First-principles data

r²SCAN+rVV10 predicts that Br3Ca3Sb (Pm-3m) has a nearest neighbours (Ca–Br) of 3.03 Å and a nearest neighbours (Ca–Sb) of 3.03 Å.
r²SCAN+D3(BJ) predicts that ordered In0.75Ga0.25Te (R3m) has a volume of 34.5 Å³ per atom.
r²SCAN+rVV10 with HSE06 band edges gives a film of BaAgP(10-10) on ScNiSb(110), coincidence cell 2 a valence offset (film less substrate) of -0.00736 eV and a conduction offset (film less substrate) of 0.367 eV.
Experimentally, PbWO4 (I41/a) has a refractive index of 2.3 (single crystal) and a size of the birefringence of 0.08 (stolzite, at 589 nm). revPBE gives scheelite-type lead tungstate (remark: of the electrons alone, at long wavelengths) a refractive index of 2.13 and a birefringence of 0.0621.
r²SCAN+U+rVV10 predicts that Ca2I6Mn (R-3) has a distance to the next valence band of its spin of 0.00 eV.
DFT (r2SCAN) predicts that a (0001)-oriented surface of Co3Ta (R-3m) (terminated by Ta over 3 Co) has an outer atoms move out from slab middle (Ta) of -0.13 Å.
DFT (r2SCAN) gives CoMg2O3 (Immm) (remark: not the ground state) a volume of 9.3 Å³ per atom.
r²SCAN with HSE06 band edges gives a C substitutional on As in As2IrRhTi2 (Pm) (site 1b at 0.12 0.5 0.88) (remark: further charges may be stable) an emission width at 300 K (electron capture at charge 0) of 0.36 eV.
DFT (r2SCAN) predicts that Au2InPd (P3m1) (-1.5% uniaxial strain along [11-20]) has a lattice constant a of 3.137 Å, a lattice constant c of 8.694 Å, a density of 14.02 g/cm³, a mean distance to the nearest neighbour of 2.778 Å, a shortest distance from In to its first shell of neighbours of 2.726 Å and a longest distance from In to its first shell of neighbours of 3.137 Å.
DFT (r2SCAN) predicts that Mg2Y2Zn15 (R-3m) has a states at the Fermi level of 0.23 per eV per atom.
r²SCAN+rVV10 predicts that Pd(100)/Ag3AsS3(11-20) (remark: this method failed a lab check: work of separation) has a work of separation of 2.17 J/m².
r²SCAN shifted to the HSE06 gap predicts that K2AmF7 (C2/c) has a refractive index at 589 nm (at 22° from c) of 1.87, a refractive index at 589 nm (along b) of 1.92 and a refractive index at 589 nm (at 57° from a) of 1.93.
r²SCAN+U predicts that CrSnO4 (C2/m) (at 300 K) has a median free path (heat carriers) of 53 nm, a median speed (heat carriers) of 4.1 km/s and a median lifetime (heat carriers) of 11 ps.
DFT (r2SCAN) predicts that L21 MnRh2Ti has a magnetisation of 1.00 T and a spin polarisation at Fermi level of 25 %.
r²SCAN + spin-orbit coupling predicts that Bi3MnS6 (P21/m) has a magnetic anisotropy constant of 0.091 MJ/m³ and a magnetic anisotropy energy of 0.14 meV per magnetic atom.
SevenNet-l3i5 (machine-learned potential) predicts that Co4Ir (I4/m) has a bulk modulus of 220 GPa.